{"formula": "BaCu2Pt3", "sg": "P6/mmm", "case": "+2.4% axial strain in the [0001] direction", "xc": "HSE06 hybrid DFT", "electronic DOS in a window of about ±0.2 eV centered on the Fermi energy [states/eV per atom]": 0.215, "strain-induced change in total energy [meV/atom]": 5.623, "axial stress under uniaxial loading (tensile positive) [GPa]": 4.214}
{"formula": "MnIr8", "sg": "I4/mmm", "xc": "HSE06 hybrid DFT", "electronic DOS in a window of about ±0.2 eV centered on the Fermi energy [states/eV per atom]": 0.546, "spin polarisation in the vicinity of the Fermi level [%]": -4.49, "maximum spin magnetic moment on a single atom [μ_B]": 3.958}
{"formula": "Au2BaGa2", "sg": "I4/mmm", "xc": "DFT-LDA", "electronic DOS in a window of about ±0.2 eV centered on the Fermi energy [states/eV per atom]": 0.564}
{"formula": "Au5Pt", "sg": "P-62m", "case": "-2% axial strain in the [1-100] direction", "xc": "SOGGA", "electronic DOS in a window of about ±0.2 eV centered on the Fermi energy [states/eV per atom]": 0.340}
{"formula": "C2Hf2Ta", "sg": "R-3m", "case": "with the lattice vectors of TaV2C2", "xc": "r2SCAN meta-GGA", "electronic DOS in a window of about ±0.2 eV centered on the Fermi energy [states/eV per atom]": 0.371}
{"formula": "Ca2CuO3", "sg": "Immm", "case": "with the lattice vectors of Sr2CuO3", "xc": "MS-B86bl", "electronic DOS in a window of about ±0.2 eV centered on the Fermi energy [states/eV per atom]": 0.129}
{"formula": "CMn2Si2Zr2", "sg": "I4/mmm", "xc": "HSEsol", "remark": "doubtful: the run may have ended in a false, metastable or unconverged electronic or spin state", "electronic DOS in a window of about ±0.2 eV centered on the Fermi energy [states/eV per atom]": 0.391, "spin polarisation in the vicinity of the Fermi level [%]": 4.82, "maximum spin magnetic moment on a single atom [μ_B]": 1.556}
{"formula": "Al6MgSc", "sg": "P4/mmm", "case": "biaxial ε∥ = -0.5%, (001) plane", "xc": "rev-vdW-DF2", "electronic DOS in a window of about ±0.2 eV centered on the Fermi energy [states/eV per atom]": 0.403, "strain-induced change in total energy [meV/atom]": 0.402, "average in-plane stress (tensile positive) [GPa]": -0.834}